Computed values

orthorhombic Al2Mo3O12 by r2SCAN → Fröhlich α (electrons) 8.00, Fröhlich polaron coupling constant for holes 4.81, h⁺ polaron binding energy 419 meV, ⟨ħω_LO⟩ 81 meV
C8H14O12Sr2 (P21/c) by r2SCAN+rVV10 and r2SCAN → Fröhlich α (electrons) 7.95, Fröhlich polaron coupling constant for holes 10.4, ⟨ħω_LO⟩ 48 meV
scandium gallium aluminum oxide ScGa2AlO6 (C2/c, No. 15) by r2SCAN → Fröhlich α (electrons) 1.58, polaron binding energy E_pol (electron) 128 meV, polaronic electron mass 0.53 m_0, Fröhlich polaron coupling constant for holes 4.10, h⁺ polaron binding energy 345 meV, ⟨ħω_LO⟩ 79 meV
zinc indium sulfide ZnIn2S4 (P6_3mc, No. 186) by r2SCAN+rVV10 and r2SCAN → Fröhlich α (electrons) 0.529, polaron binding energy E_pol (electron) 18 meV, polaronic electron mass 0.18 m_0
Y2Si2O7 (P2_1/m, No. 11) by r2SCAN → Fröhlich α (electrons) 3.18, polaron binding energy E_pol (electron) 196 meV, polaronic electron mass 1.3 m_0, Fröhlich polaron coupling constant for holes 6.33, ⟨ħω_LO⟩ 59 meV
ScGeTaO6 (P4_2nm, No. 102) by r2SCAN → Fröhlich α (electrons) 2.70, polaron binding energy E_pol (electron) 239 meV, polaronic electron mass 2.3 m_0, Fröhlich polaron coupling constant for holes 3.09, h⁺ polaron binding energy 276 meV, polaronic hole mass 3.7 m_0
antifluorite Li2Te by r2SCAN → Fröhlich α (electrons) 1.05, polaron binding energy E_pol (electron) 44 meV, polaronic electron mass 0.43 m_0, Fröhlich polaron coupling constant for holes 1.62, h⁺ polaron binding energy 69 meV, polaronic hole mass 1.2 m_0
La(CN2)Cl (P2_1/m, No. 11) by r2SCAN → Fröhlich α (electrons) 5.05, polaron binding energy E_pol (electron) 231 meV, ⟨ħω_LO⟩ 43 meV
potassium cadmium arsenide KCdAs (P4/nmm, No. 129) by r2SCAN+rVV10 and r2SCAN → Fröhlich α (electrons) 0.443, polaron binding energy E_pol (electron) 9.5 meV, polaronic electron mass 0.11 m_0, ⟨ħω_LO⟩ 21 meV
Sc4Hf3O12 (P-1) by r2SCAN → Fröhlich α (electrons) 4.72, polaron binding energy E_pol (electron) 372 meV, polaronic electron mass 13 m_0, ⟨ħω_LO⟩ 73 meV
Zr4O5N2 (I4cm, No. 108) by r2SCAN → Fröhlich α (electrons) 1.58, polaron binding energy E_pol (electron) 129 meV, polaronic electron mass 1.1 m_0, Fröhlich polaron coupling constant for holes 2.48, h⁺ polaron binding energy 204 meV, polaronic hole mass 3.3 m_0
K2PO3F (Pnma, No. 62) by r2SCAN → Fröhlich α (electrons) 4.39, polaron binding energy E_pol (electron) 172 meV, polaronic electron mass 1.6 m_0, Fröhlich polaron coupling constant for holes 12.1, ⟨ħω_LO⟩ 37 meV
tysonite LaF3 (P-3c1, No. 165) by r2SCAN → Fröhlich α (electrons) 24.7, Fröhlich polaron coupling constant for holes 7.83, ⟨ħω_LO⟩ 49 meV
magnesium tin oxide Mg2Sn3O8 (C2/m, No. 12) by r2SCAN → Fröhlich α (electrons) 1.41, polaron binding energy E_pol (electron) 105 meV, polaronic electron mass 0.42 m_0, Fröhlich polaron coupling constant for holes 4.75, h⁺ polaron binding energy 379 meV, ⟨ħω_LO⟩ 73 meV
G-La2Si2O7 (P21/c) by r2SCAN → Fröhlich α (electrons) 13.3, ⟨ħω_LO⟩ 54 meV
CdSeO4 (Pmn2_1, No. 31) by r2SCAN → Fröhlich α (electrons) 2.03, polaron binding energy E_pol (electron) 88 meV, polaronic electron mass 0.52 m_0, Fröhlich polaron coupling constant for holes 7.45, ⟨ħω_LO⟩ 42 meV
Ba2ZrTiO6 (Fm-3m) by r2SCAN → Fröhlich α (electrons) 2.31, polaron binding energy E_pol (electron) 189 meV, polaronic electron mass 1.2 m_0, Fröhlich polaron coupling constant for holes 3.37, h⁺ polaron binding energy 280 meV, polaronic hole mass 4.2 m_0
indium gallium fluoride InGa2F9 (P321, No. 150) by r2SCAN → Fröhlich α (electrons) 3.29, polaron binding energy E_pol (electron) 183 meV, polaronic electron mass 1.1 m_0, Fröhlich polaron coupling constant for holes 10.4, ⟨ħω_LO⟩ 53 meV
SrZrO3 (Imma) by r2SCAN → Fröhlich α (electrons) 2.55, polaron binding energy E_pol (electron) 190 meV, polaronic electron mass 1.2 m_0, ⟨ħω_LO⟩ 72 meV
baghdadite (Ca3ZrSi2O9) by r2SCAN → Fröhlich α (electrons) 7.51, ⟨ħω_LO⟩ 64 meV
lutetium aluminum oxide LuAlO3 (Pnma, No. 62) by r2SCAN → Fröhlich α (electrons) 1.93, polaron binding energy E_pol (electron) 155 meV, Fröhlich polaron coupling constant for holes 4.66, h⁺ polaron binding energy 391 meV, ⟨ħω_LO⟩ 78 meV
anti-K2NiF4-type Ca4Bi2O by r2SCAN+rVV10 and r2SCAN → Fröhlich α (electrons) 0.963, polaron binding energy E_pol (electron) 24 meV, polaronic electron mass 0.28 m_0, Fröhlich polaron coupling constant for holes 0.997, h⁺ polaron binding energy 25 meV, polaronic hole mass 0.34 m_0
Ca8N4Se (F-43m, No. 216) by r2SCAN → Fröhlich α (electrons) 1.33, polaron binding energy E_pol (electron) 60 meV, Fröhlich polaron coupling constant for holes 2.11, h⁺ polaron binding energy 97 meV
potassium gold selenide KAuSe (Cmcm, No. 63) by r2SCAN+rVV10 and r2SCAN → Fröhlich α (electrons) 1.46, polaron binding energy E_pol (electron) 24 meV, polaronic electron mass 0.49 m_0, Fröhlich polaron coupling constant for holes 2.15, h⁺ polaron binding energy 36 meV, polaronic hole mass 1.2 m_0